compound & space group & theory & result \\
\hline
CoSbF6 & R-3 & r2SCAN+U+rVV10 & unit cell volume (hexagonal axes, Z = 12) 1287 Å³ \\
ZnFe$_{2}$(PO$_{4}$)$_{2}$ & C2/c, #15 & r2SCAN+U & cell volume V (104 atoms) 1168 Å³ \\
TiIrCuIn & F$\bar{4}$3m, #216 & DFT-r2SCAN & volume of the conventional unit cell (16 atoms) 248.7 Å³; volume per atom 15.54 Å³ \\
LaYbSeS$_{2}$ & Cmc2$_{1}$, #36 & DFT-PBEsol & unit cell volume (20 atoms) 476.3 Å³; volume per atom 23.82 Å³ \\
MgIn$_{2}$ZrN$_{4}$ & I$\bar{4}$2m, #121 & PBE0 & cell volume (Z = 2) 236.5 Å³ \\
Ag$_{2}$FeNi$_{3}$O$_{8}$ & R$\bar{3}$m, #166 & DFT (LDA) & cell volume V (hexagonal axes) 421.6 Å³; number of formula units Z 3 \\
Cu$_{2}$CdSiTeS$_{3}$ & Cm, #8 & DFT-r2SCAN & volume of the conventional unit cell 337.4 Å³; number of formula units Z 2; volume per atom 21.09 Å³ \\
niobium phosphide & I4$_{1}$md, #109 & DFT-r2SCAN & volume of the unit cell (Z = 4) 127.7 Å³ \\